C$_{14}$H$_{8}$N$_{2}$S$_{2}$ (space group P2$_{1}$/c) was studied in r²SCAN+rVV10, where its energy above hull (E$_{hull}$) equals 213 meV per atom, its cohesive energy of the solid equals 5.42 eV atom⁻¹ and its ρ$_{calc}$ equals 1.61 g/cm³. Within r²SCAN+rVV10, RuPr3Cl3 (space group Pnma, No. 62) is found to have an energy above hull (E$_{hull}$) of 0.0 meV per atom and a ρ$_{calc}$ of 5.89 g/cm³. PbFCl-type CeOBr was studied in r²SCAN+rVV10, where its energy above hull (E$_{hull}$) equals 0.0 meV per atom, its cohesive energy of the solid equals 6.12 eV atom⁻¹ and its ρ$_{calc}$ equals 6.32 g/cm³. Within r²SCAN+rVV10, K2AgSbBr6 (space group P21/c) is found to have an energy above hull (E$_{hull}$) of 0.0 meV per atom, a cohesive energy of the solid of 2.84 eV atom⁻¹, a ρ$_{calc}$ of 4.19 g/cm³ and a formation enthalpy with spin-orbit coupling of -1.163 eV atom⁻¹. Within r²SCAN+rVV10, CsSmHgTe3 (space group Cmcm) (remark: 4f levels left out) is found to have an energy above hull (E$_{hull}$) of 0.0 meV per atom, a ρ$_{calc}$ of 6.43 g/cm³ and a formation enthalpy with spin-orbit coupling of -1.200 eV atom⁻¹. Within r²SCAN+rVV10, IrHCl4 (space group C2/c, No. 15) is found to have an energy above hull (E$_{hull}$) of 54 meV per atom, a cohesive energy of the solid of 3.20 eV atom⁻¹, a ρ$_{calc}$ of 4.06 g/cm³ and a formation enthalpy with spin-orbit coupling of -0.677 eV atom⁻¹. Within r²SCAN+rVV10, PbIn$_{2}$F$_{4}$ (space group I4/mmm) is found to have an energy above hull (E$_{hull}$) of 60 meV per atom, a cohesive energy of the solid of 3.87 eV atom⁻¹, a ρ$_{calc}$ of 6.61 g/cm³ and a formation enthalpy with spin-orbit coupling of -2.103 eV atom⁻¹. CdI2-type SiS$_{2}$ was studied in r²SCAN+rVV10, where its energy above hull (E$_{hull}$) equals 98 meV per atom, its cohesive energy of the solid equals 4.31 eV atom⁻¹ and its ρ$_{calc}$ equals 2.79 g/cm³. In the lab, SiS2 (Ibam) shows a cohesive energy of 4.21 eV per atom (heats of formation) and a density of 2020 kg/m³ (298 K). Within r2SCAN, SrDy$_{2}$O$_{4}$ (space group Pnma) (remark: 4f levels left out) is found to have an energy above hull (E$_{hull}$) of 0.0 meV per atom and a ρ$_{calc}$ of 7.76 g/cm³. Within r²SCAN+rVV10, BiBa4AsBr2 (space group P2/m, No. 10) is found to have an energy above hull (E$_{hull}$) of 38 meV per atom, a cohesive energy of the solid of 3.97 eV atom⁻¹, a ρ$_{calc}$ of 5.11 g/cm³ and a formation enthalpy with spin-orbit coupling of -1.780 eV atom⁻¹. Within r2SCAN, Ba$_{2}$CaAmO$_{6}$ (space group P2$_{1}$/c) is found to have an energy above hull (E$_{hull}$) of 0.0 meV per atom, a cohesive energy of the solid of 5.44 eV atom⁻¹, a ρ$_{calc}$ of 6.76 g/cm³ and a formation enthalpy with spin-orbit coupling of -2.973 eV atom⁻¹. Sm$_{3}$Tb(PO$_{4}$)$_{4}$ (space group Cm) was studied in r2SCAN, where its energy above hull (E$_{hull}$) equals 1 meV per atom and its ρ$_{calc}$ equals 5.48 g/cm³.